Simulation summary

Q: What does HSE06 give for a (01-12)-oriented 51R-SiC surface (outermost layer half a layer of Si2C2, subsurface SiC (out of Si3C3), Si4C4 (out of Si5C5), Si3C2 (out of Si3C3) and Si2C2, from the bulk band edges)?
A: The surface IP is 6.22 eV.
In the lab, SiC (cubic, F-43m) shows a surface ionisation energy of 7 eV (photoemission threshold).